Q: What does r2SCAN give for Li2Pt2Zn3Al in P-4m2?
A: The energy above the convex hull is 0.0 meV/atom, the cohesive energy per atom is 3.48 eV atom⁻¹, the density of states at the Fermi energy is 0.28 per eV per atom, the bare electronic specific heat coefficient γ is 5.20 mJ/(mol K²), the volumetric mass density is 9.45 g/cm^3 and the ΔH_f (incl. SOC) is -0.656 eV atom⁻¹.

Q: What does r2SCAN give for NiIrSn₂ in Pmma?
A: The energy above the convex hull is 64 meV/atom, the cohesive energy per atom is 4.77 eV atom⁻¹, the density of states at the Fermi energy is 0.48 per eV per atom, the bare electronic specific heat coefficient γ is 4.52 mJ/(mol K²), the volumetric mass density is 11.02 g/cm^3 and the ΔH_f (incl. SOC) is -0.189 eV atom⁻¹.

Q: What does r2SCAN give for Sr₂Rh₄PdSn₃ in P-4m2?
A: The energy above the convex hull is 45 meV/atom, the cohesive energy per atom is 4.51 eV atom⁻¹, the density of states at the Fermi energy is 0.40 per eV per atom, the bare electronic specific heat coefficient γ is 9.3 mJ/(mol K²), the volumetric mass density is 8.14 g/cm^3 and the ΔH_f (incl. SOC) is -0.582 eV atom⁻¹.

Task: estimate the r2SCAN result for Nb12In3Si in Pmmm.
Answer: energy above the convex hull 55 meV/atom, cohesive energy per atom 5.70 eV atom⁻¹, density of states at the Fermi energy 1.36 per eV per atom, bare electronic specific heat coefficient γ 51.2 mJ/(mol K²) and volumetric mass density 8.49 g/cm^3